First-principles data

Compound	Space group	Theory	Remark	Result
CoNi4Ru2Al4 intermetallic	P3m1, no. 156	DFT-PBEsol	-	conventional cell volume (11 atoms) 138.2 Å³
TiAg2 intermetallic	Cmcm, no. 63	DFT-PBEsol	not the ground state	unit cell volume 196.1 Å³; number of formula units Z 4
hafnium tin sulfide HfSnS4	Cm, no. 8	rev-vdW-DF2	-	conventional cell volume 273.9 Å³; number of formula units Z 2; volume per atom 22.82 Å³
chromium molybdenum oxide CrMoO6	P4/n, no. 85	DFT-PBE	doubtful	conventional cell volume 236.0 Å³; number of atoms in the cell 16; volume per atom 14.75 Å³
La5Ag2Ga2 intermetallic	Cmce, no. 64	DFT-r2SCAN	-	unit cell volume 1068 Å³; number of formula units Z 4
aluminum vanadium iodide AlVI6	C2/m, no. 12	r2SCAN+rVV10	-	volume of the unit cell (Z = 4) 1225 Å³; volume per atom 38.27 Å³
hafnium zinc arsenide HfZnAs2	P3m1, no. 156	DFT-HSE06	-	unit cell volume (Z = 1) 87.08 Å³; volume per atom 21.77 Å³
manganese sulfide MnS	Cmc21, no. 36	DFT-PBEsol	-	cell volume V (Z = 4) 154.8 Å³
PtAg2 intermetallic	Cmcm, no. 63	DFT-r2SCAN	-	cell volume V 198.6 Å³; number of formula units Z 4
wurtzite GaN	P63mc, no. 186	DFT-HSE06	-	unit cell volume 45.50 Å³; number of atoms in the cell 4
chalcopyrite CdSiAs2	-	DFT-PBEsol	-	conventional cell volume 378.2 Å³; number of formula units Z 4
Zn5S2Te3	Imm2, no. 44	DFT-r2SCAN	-	unit cell volume 493.5 Å³; number of formula units Z 2; volume per atom 24.67 Å³
SiTeS4	P2/m	r2SCAN+D3(BJ)	-	unit cell volume 128.9 Å³; number of atoms in the cell 6; volume per atom 21.48 Å³
diamond-cubic Ge	Fd-3m	DFT (LDA)	-	unit-cell volume (8 atoms) 177.4 Å³
Th3B2C3	P2/m, no. 10	DFT-r2SCAN	-	unit cell volume (8 atoms) 129.5 Å³
ZrPd3Au2	Cmmm	DFT-HSE06	-	volume of the unit cell 198.0 Å³; number of formula units Z 2